Calculated properties

CaCuO$_{2}$ [No. 123] was studied in PBEsol+DMFT at 600 K, where its proportion of states on the magnetic ions at the poorer edge of the DMFT band gap, defined as 0 if the gap is absent or set by a broad band equals 0.00 %.
Within r²SCAN+U+rVV10 shifted to the HSE06 gap, KNaMoBr$_{6}$ [No. 163] is found to have a long-wavelength limit of the optical refractive index n$_{∞}$ of 2.02, an electronic dielectric constant of 4.08, a refractive index at a wavelength of 589 nm of 2.07, a Δn (long-wavelength limit) of 0.025, a Δn(589 nm) of 0.070 and a direct optical absorption onset E$_{onset}$ at 1 μm⁻¹ of 1.39 eV.
Within DFT (r2SCAN), La5CoAl2 [Pbam] is found to have a DOS(E$_{F}$) of 0.91 per eV per atom.
FeCl$_{3}$ [No. 149] was studied in r²SCAN+U+rVV10, where its mean Bader effective charge Q$_{B}$ of Fe equals 1.68 e and its mean Bader effective charge Q$_{B}$ of Cl equals -0.56 e.
Lu$_{2}$Ga$_{2}$SiGe$_{3}$O$_{14}$ [No. 12] was studied in SevenNet-0 (machine-learned potential), where its Voigt–Reuss–Hill shear modulus equals 72.55 GPa, its isotropic Young's modulus in the Voigt–Reuss–Hill (VRH) scheme equals 195.5 GPa, its ω$_{max}$(Γ) of the simulation cell equals 834.4 cm^-1, its VRH Poisson's ratio equals 0.347, its polycrystalline P-wave velocity equals 6.620 km s⁻¹ and its transverse elastic wave velocity in the polycrystal equals 3.203 km s⁻¹.
In experiments on CaTiO3 (perovskite, orthorhombic, Pnma), the refractive index is 2.38 (at 589 nm). Within DFT (r2SCAN), cubic CaTiO$_{3}$ is found to have a strong-absorption edge at α = 10 × 10⁴ cm⁻¹ of 3.187 eV, a reflectance (589 nm) of 18.47 %, a refractive index at a wavelength of 589 nm of 2.507, a k at 589 nm of 0.000 and a refractive index at a wavelength of 193 nm of 1.867.
Within a learned potential, harmonic, on a structure that the potential relaxed and DFT didn't, Sc$_{4}$GaS$_{3}$ [No. 194] (element: Ga, at: M) is found to have a minimum optical mode frequency at Γ from a machine-learning force field (MLFF, imaginary modes negative) of 56 cm^-1, a highest zone-centre mode wavenumber from an ML force field neglecting LO/TO splitting of 356 cm^-1, a lowest phonon frequency at cell-doubling wavevectors from a machine-learning potential (negative if imaginary) of 29 cm^-1, a largest imaginary phonon frequency from a machine-learning potential (given as negative, 0 if none) of 0 cm^-1, a maximum phonon frequency (machine-learning potential) of 361 cm^-1 and a mean phonon frequency ⟨ω⟩ (MLIP) of 225 cm^-1.
Sc$_{3}$Zr$_{3}$TaN$_{8}$ [No. 166] was studied in DFT (r2SCAN), where its Zr NQCC (absolute value) equals 7.90 MHz, its highest NQR transition frequency for Zr equals 2.11 MHz, its electric field gradient V$_{zz}$ at Ta equals -1.19 ×10²¹ V/m², its Ta quadrupolar asymmetry parameter η$_{Q}$ equals 0.00, its Ta NQCC (absolute value) equals 91.5 MHz and its highest NQR transition frequency for Ta equals 19.6 MHz.